Computed values

formula, symmetry, functional, colour CIELAB (L*), colour CIELAB (a*), colour CIELAB (b*), colour CIELAB (C*)
Ga5Sc3, Cmcm, DFT (r2SCAN), 78, -1, 2, 2